Computed values

At the r2SCAN meta-GGA level, Hf2IrGa3 (Cm) shows an energy above hull of 84 meV/atom, a cohesive energy of 5.38 eV/atom, a states at Fermi level of 0.45 per eV per atom, an unenhanced Sommerfeld coefficient of 6.42 mJ/(mol K²), a density of 12.38 g/cm³ and a formation energy with spin-orbit coupling of -0.652 eV/atom.
According to r2SCAN meta-GGA, monoclinic Y$_{4}$Co$_{2}$InGe$_{4}$ (C2/m) has an energy above hull of 0.0 meV/atom, a cohesive energy of 4.76 eV/atom, a states at Fermi level of 0.31 per eV per atom, an unenhanced Sommerfeld coefficient of 7.9 mJ/(mol K²) and a density of 6.67 g/cm³.
According to r2SCAN meta-GGA, orthorhombic Zr$_{3}$Mn$_{2}$Al$_{6}$ (Pmmn) has an energy above hull of 58 meV/atom, a cohesive energy of 4.56 eV/atom, a states at Fermi level of 0.58 per eV per atom, an unenhanced Sommerfeld coefficient of 15.1 mJ/(mol K²) and a density of 4.75 g/cm³.
According to r2SCAN meta-GGA, tetragonal Fe$_{2}$B (I4/mcm) has an energy above hull of 0.0 meV/atom, a cohesive energy of 5.42 eV/atom, a states at Fermi level of 0.50 per eV per atom, an unenhanced Sommerfeld coefficient of 3.54 mJ/(mol K²) and a density of 7.41 g/cm³. In the lab, it shows a Sommerfeld coefficient of 10.641 mJ/(mol K²) and a density of 7.3 g/cm³ (298 K).
According to r2SCAN meta-GGA, tetragonal HfTi$_{2}$V (P4/mmm) has an energy above hull of 43 meV/atom, a cohesive energy of 5.07 eV/atom, a states at Fermi level of 1.10 per eV per atom, an unenhanced Sommerfeld coefficient of 10.36 mJ/(mol K²), a density of 7.50 g/cm³ and a formation energy with spin-orbit coupling of 0.021 eV/atom.
According to r2SCAN meta-GGA, Hf2Zr8Ti (C2/m) has an energy above hull of 96 meV/atom, a cohesive energy of 5.64 eV/atom, a states at Fermi level of 1.04 per eV per atom, an unenhanced Sommerfeld coefficient of 27.1 mJ/(mol K²), a density of 7.54 g/cm³ and a formation energy with spin-orbit coupling of 0.078 eV/atom.
At the r2SCAN meta-GGA level, hexagonal V$_{3}$AuC$_{2}$ (P6$_{3}$/mmc) shows an energy above hull of 48 meV/atom, a cohesive energy of 5.93 eV/atom, a states at Fermi level of 0.82 per eV per atom, an unenhanced Sommerfeld coefficient of 11.52 mJ/(mol K²), a density of 9.15 g/cm³ and a formation energy with spin-orbit coupling of -0.493 eV/atom.
According to r2SCAN meta-GGA, La4ScAg (P4/mmm) has an energy above hull of 39 meV/atom, a cohesive energy of 3.83 eV/atom, a states at Fermi level of 0.93 per eV per atom, an unenhanced Sommerfeld coefficient of 13.20 mJ/(mol K²) and a density of 6.00 g/cm³.